DFT results

Crystal, Symmetry, Functional, Layer ionisation energy [eV], Layer electron affinity [eV], Layer thickness between outermost nuclei [Å], Layer spacing in the crystal [Å], Shortest contact between layers [Å]
IrICl2, "P-1, triclinic", r2SCAN+rVV10, 5.85, 3.96, 2.96, 6.02, 3.75